{"compound": "Ba3Y2O6", "space_group": "I4/mmm", "system": "hydrogen in an interstitial position", "method": "HSE06", "(+/-) charge transition level above the VBM [eV]": 2.47, "(+/-) charge transition level below the CBM [eV]": 1.51}
{"compound": "NbRuGe", "space_group": "P-6m2", "method": "r²SCAN+D3(BJ)+SOC", "computed electronic band gap [eV]": 0.0}
{"compound": "LaAu2Ge2", "space_group": "I4/mmm", "method": "HSE06", "computed electronic band gap [eV]": 0.0}
{"compound": "1T-hafnium disulfide", "system": "substitutional titanium impurity at the hafnium site", "method": "r²SCAN+rVV10 with HSE06 band edges", "number of unpaired spins in charge state 0": 0.00, "number of unpaired spins in charge state -1": 1}
{"compound": "HfSn2ZrS8", "space_group": "C2/m", "method": "r²SCAN", "mean distance between the zirconium site and the 6 closest atoms [Å]": 2.585}
{"compound": "hexagonal titanium diboride", "method": "r²SCAN", "relative change in cell parameter a (%) for a relative volume change of 1%": 0.29, "Δc/c (%) per 1% ΔV/V": 0.42}
{"compound": "BeCN2", "space_group": "I-42d", "system": "under 3 GPa", "method": "G0W0+BSE", "binding energy of the first direct exciton [eV]": 1.035, "first bright exciton energy E_X [eV]": 5.873, "refractive index at λ = 589 nm from the Bethe–Salpeter equation": 1.941}
{"compound": "Zr3NiIr2GaAl2", "space_group": "Amm2", "method": "r²SCAN", "electric field gradient (EFG) V_zz at nickel nuclei [×10²¹ V/m²]": 2.82, "nickel electric field gradient (EFG) asymmetry parameter": 0.30, "absolute value of the nuclear quadrupole coupling constant of nickel [MHz]": 11.1, "maximum nickel nuclear quadrupole resonance (NQR) frequency [MHz]": 5.62, "electric field gradient (EFG) V_zz at gallium nuclei [×10²¹ V/m²]": 2.75, "gallium electric field gradient (EFG) asymmetry parameter": 0.79}
{"compound": "Sc2Te3", "space_group": "Fddd", "system": "interstitial Sc, in the growth that favours it most", "method": "r²SCAN+rVV10 with HSE06 band edges", "remark": "further charges may be stable", "charge-state +3 formation energy (E_F at the VB maximum) [eV]": -0.89, "charge-state +2 formation energy (E_F at the VB maximum) [eV]": -0.38, "charge-state +1 formation energy (E_F at the VB maximum) [eV]": 0.18, "charge-state 0 formation energy (E_F at the VB maximum) [eV]": 0.77}
{"compound": "Ra5Al5Pb", "space_group": "P-6m2", "method": "r²SCAN", "ε_2^inter(3 eV)": 14, "ε_2^inter(5 eV)": 3.0}
{"compound": "Ca2CuO3", "space_group": "Immm", "system": "(101) surface, ending in Ca over O, from the bulk band edges", "method": "r²SCAN", "surface ionization potential [eV]": 2.0}
{"compound": "Al2GeO5", "space_group": "Pnnm", "system": "O vacancy, site 4g at 0.07 0.14 0", "method": "r²SCAN with HSE06 band edges", "remark": "further charges may be stable; The perfect crystal gains by a distortion that a defect or a carrier set off in another calculation, so it is probably unstable at 0 K, and these numbers are for the undistorted form", "ZPL energy for electron capture by the +1 charge state [eV]": 3.05, "E_rel (e⁻ capture at q = +1) [eV]": 1.63, "mean phonon energy of the q → q − 1 electron-capture transition with q = +1 [meV]": 59, "HR factor S, lower limit (e⁻ capture, charge state +1)": 27.7, "classical NMP barrier (e⁻ capture, initial charge state +1) [eV]": 0.31, "emission peak energy for radiative electron capture in charge state +1 [eV]": 1.42}
{"compound": "Ag4Zn3Ga", "space_group": "P4/mmm", "method": "r²SCAN", "average atomic basin volume of silver from Bader analysis [Å^3]": 17.9, "average atomic basin volume of zinc from Bader analysis [Å^3]": 13.2, "average atomic basin volume of gallium from Bader analysis [Å^3]": 15.9}
{"compound": "CoSn(BO3)2", "space_group": "R-3", "method": "r²SCAN+U", "rms displacement of Co along c at 298 K [Å]": 0.072, "u_rms of Co perpendicular to c at 298 K [Å]": 0.064, "rms displacement of Sn along c at 298 K [Å]": 0.060, "u_rms of Sn perpendicular to c at 298 K [Å]": 0.055, "rms displacement of B along c at 298 K [Å]": 0.074, "u_rms of B perpendicular to c at 298 K [Å]": 0.062}
{"compound": "ScAl3N4", "space_group": "Cm", "system": "conduction electrons", "method": "r²SCAN with spin–orbit coupling", "thermoelectric power at 900 K and a carrier density of 1e+18 cm⁻³ [uV/K]": -681, "thermoelectric power at 900 K and a carrier density of 1e+19 cm⁻³ [uV/K]": -486, "thermoelectric power at 900 K and a carrier density of 1e+20 cm⁻³ [uV/K]": -306, "thermoelectric power at 900 K and a carrier density of 1e+21 cm⁻³ [uV/K]": -164}
{"compound": "SrPdIn2Ga2", "space_group": "Cmc21", "method": "PBEsol", "density of states N(E) averaged over approximately E_F ± 0.4 eV [states/eV per atom]": 0.381, "Voigt–Reuss–Hill shear modulus [GPa]": 26.83, "Young's modulus E in the Hill approximation [GPa]": 69.96, "Γ-point frequency of the computational cell's topmost phonon branch [1/cm]": 198.8, "mixing enthalpy with respect to Cmcm SrPdIn4 and Cmcm SrPdGa4 [meV/atom]": 36.79, "Poisson's ratio (Voigt–Reuss–Hill average)": 0.304}